compound & symmetry & system & method & remark & result \\
\hline
BeTe2Zn & P-4m2, no. 115 & - & r²SCAN+rVV10 and r²SCAN & signs depend on the cell's orientation & piezoelectric modulus e15 0.12 C/m²; piezoelectric modulus e31 0.10 C/m² \\
CaCoGe2 & Cmcm, no. 63 & - & r²SCAN & - & volume-normalized absorption cross section of a small nanosphere in water (400–700 nm) 16 μm²/μm³; volume-normalized absorption cross section of a small nanosphere in water (700–1350 nm) 7.6 μm²/μm³ \\
AgIn3Sb2Te2 & P-4m2, no. 115 & temperature: 300, mass of: Ag, mass: 63.5 & Boltzmann equation in r²SCAN+rVV10, with Ag's mass set to 63.5 & - & mean relative phonon linewidth at 300 K (BTE, r2SCAN, one element's mass changed) 2.53 %; relative coherence contribution to the lattice thermal conductivity at 300 K (BTE, r2SCAN, one element's mass changed) 2.46 %; four-phonon scattering fraction for heat-carrying modes at 300 K from the Boltzmann transport equation with r2SCAN and an altered atomic mass for one element 30.2 %; phonon mean free path at 50% cumulative lattice thermal conductivity at 300 K (BTE, r2SCAN, one element's mass changed) 44.3 nm \\
AuSi2Sr & P2_1/m, no. 11 & - & r²SCAN & - & plasma frequency 3.51 eV; rms band velocity at the Fermi level 6.43 ×10⁵ m/s; electrical resistivity times electron MFP 28.0 ×10⁻¹⁶ Ω m²; lowest Drude plasma frequency 1.55 eV; ω_p,max 5.13 eV; ρλ product along the best axis 13.0 ×10⁻¹⁶ Ω m² \\
fluorite-type PtSn2 & - & (331)-oriented surface & r²SCAN & - & work function Φ 4.4 eV \\
Cu2LiPSe4 & I-42m, no. 121 & - & r²SCAN+rVV10 & - & formation enthalpy -0.4 eV per atom \\
Ca4Fe3O24Si8Zn & P2, no. 3 & - & r²SCAN+U & - & calculated density 3.69 g/cm^3 \\
Hf3TiN5 & Cm & - & r²SCAN & - & formation enthalpy -1.8 eV per atom \\